First-principles data

According to DFT (r2SCAN), tetragonal Ag$_{2}$HgI$_{4}$ has a volume of the unit cell (14 atoms) of 533.3 Å³.
At the DFT (r2SCAN) level, LaY$_{10}$AcN$_{12}$ (#99) shows a unit cell volume of 374.2 Å³ and a number of formula units Z of 1.
At the r2SCAN+SOC level, Ag4Sn (C2/m) shows a cell volume of 184.5 Å³ and a number of formula units Z of 2.
At the DFT (PBE) level, TiMoSi$_{4}$ (#22) shows a unit cell volume (24 atoms) of 332.5 Å³.
According to DFT (r2SCAN), WRh$_{2}$Pt$_{2}$ (#12) has a cell volume of 146.4 Å³ and a number of formula units Z of 2.
At the DFT (r2SCAN) level, InGeP (#44) shows a unit cell volume of 297.1 Å³ and a number of atoms in the cell of 12.
At the r2SCAN+rVV10 level, CdSbSe$_{2}$Cl (#62) shows a volume of the conventional unit cell (Z = 4) of 510.0 Å³.
At the DFT (PBEsol) level, PtZn$_{2}$Ge (#194) shows a conventional cell volume (Z = 2) of 125.4 Å³.